Computed values

Formula	Symmetry	Method	Result
ZrGeTeSe3	#36	r2SCAN+rVV10	exfoliation energy normalised by in-plane area 18.0 meV/Å²; exfoliation energy 60 meV/atom; IE (monolayer) 5.36 eV
Ba(PF6)2 (barium hexafluorophosphate)	#115	r2SCAN+rVV10	exfoliation energy normalised by in-plane area 9.2 meV/Å²; exfoliation energy 21 meV/atom; IE (monolayer) 10.92 eV; monolayer electron affinity 2.06 eV
C14H14CoN2O8	#2	r2SCAN+rVV10	exfoliation energy normalised by in-plane area 27.4 meV/Å²; exfoliation energy 47 meV/atom; IE (monolayer) 4.07 eV; monolayer electron affinity 3.06 eV
Eu(NO3)3	#14	r2SCAN+rVV10	exfoliation energy normalised by in-plane area 14.0 meV/Å²; exfoliation energy 16 meV/atom; IE (monolayer) 8.23 eV; monolayer electron affinity 7.86 eV